copper manganite (CuMn2O4) in I4_1/amd, No. 141 / r2SCAN+U / spectral reflectance R(λ) at 450 nm: 10 % / spectral reflectance R(λ) at 550 nm: 29 % / spectral reflectance R(λ) at 633 nm: 47 % / spectral reflectance R(λ) at 650 nm: 47 %
Ni2FeSe3 in Pmmn, No. 59, double counting: fixed, kelvin: 600 / PBEsol+DMFT at 600 K with a fixed double counting / DMFT magnetic-ion character of the band-edge states (lesser of the two edge values, 0 if there is no gap or a broad band defines it): 0.00 %
PrAlH6 in R-3m, electrons / r2SCAN + spin-orbit coupling / maximum PF/τ at room temperature: 14 ×10¹⁰ W/(m K² s) / maximum PF/τ at 600 K: 47 ×10¹⁰ W/(m K² s) / maximum PF/τ at 900 K: 92 ×10¹⁰ W/(m K² s)
EuHgSnS4 in Ama2, No. 40 / r2SCAN+rVV10 / atomic volume: 25.0 Å³/atom
Rb4La4Ta7ReO28 in Cm / r2SCANh / calculated band gap in the presence of spin-orbit coupling: 1.30 eV / mass density: 6.95 g/cm^3 / E_hull (compound itself excluded from the hull): 22 meV/atom
GeSiO4 in P3121, Si 2p3/2 core level / HSE / VBM-referenced binding energy (BE): 98.40 eV
CsCl-type LiHg in Pm-3m / r²SCAN / imaginary part of the interband dielectric function at 3 eV: 5.1 / imaginary part of the interband dielectric function at 5 eV: 1.1
Y2Co3Ru in R-3m, no spin / r²SCAN / elastic shear modulus: 44.3 GPa / elastic modulus: 121 GPa
CsKPo4 in P4/mmm, No. 123 / HSE / calculated Eg: 0.00 eV
LiMnOF in P3m1 / r2SCAN+U / net magnetic moment μ: 0.00 μB per atom
TmRh2Si2 in I4/mmm, No. 139 / r²SCAN / Tm 5d partial density of states at the Fermi level per eV per Tm atom: 0.64 / Rh 4d partial density of states at the Fermi level per eV per Rh atom: 0.39 / Si 3p partial density of states at the Fermi level per eV per Si atom: 0.24
SiBiP in Cc, No. 9 / r2SCAN+rVV10 / imaginary part of the interband dielectric function at 0.5 eV: 1.5 / imaginary part of the interband dielectric function at 0.75 eV: 0.97 / imaginary part of the interband dielectric function at 1 eV: 1.2 / imaginary part of the interband dielectric function at 1.25 eV: 1.2 / imaginary part of the interband dielectric function at 1.5 eV: 1.8 / imaginary part of the interband dielectric function at 2 eV: 4.6
Zr2RuPt3Si4 in P-4m2, No. 115, P = 15 GPa / r²SCAN / calculated Eg: 0.00 eV
Pt2MnGa in P4/mmm / r²SCAN / reflection dip wavelength λ_dip: 550 nm / reflectance at the dip minimum: 45 %
Ti2CoIrSb2 in Pm, No. 6 / r²SCAN / conduction-band effective mass: 3.10 m_0
hexagonal Co (10-10)/LaOF (001), fit 3 / r2SCAN+rVV10 / minimum atom–atom distance between film and substrate: 1.96 Å / interface dipole barrier: 0.119 eV